First-principles data

Bi4As2S3 (space group P-3m1) by rVV10 => unit cell volume 247.6 Å³, number of atoms in the cell 9
AlNaCs2H6 (space group Fm-3m) by DFT (LDA) => unit cell volume 573.8 Å³, number of atoms in the cell 40, volume per atom 14.35 Å³
SnSTe (space group P-3m1) by r2SCAN+rVV10+SOC => unit cell volume 165.6 Å³, number of formula units Z 2
Ge3SeS5 (space group C2) by DFT (PBE) => unit cell volume (36 atoms) 1104 Å³
La2SiBr2 (space group R-3m) by r2SCAN+rVV10 => unit cell volume (hexagonal axes, Z = 3) 500.3 Å³, volume per atom 33.35 Å³
LiTaO3 (space group R-3c) by DFT (PBEsol) => unit cell volume (hexagonal axes) 319.0 Å³, number of atoms in the cell 30, volume per atom 10.63 Å³
BaPdSbO6 (space group P312) by rMS-RPBEl => unit cell volume 144.5 Å³, number of formula units Z 1
Mn2WV2 (space group R-3m) by DFT (PBEsol) => unit cell volume (hexagonal axes) 185.4 Å³, number of formula units Z 3